DFT results

crystal, symmetry, theory, result
SrSiCl₆, No. 225, DFT-LDA, cell volume V (Z = 4) 989.9 Å³
ε-FeSi, P213, WC, cell volume V 85.90 Å³; number of atoms in the cell 8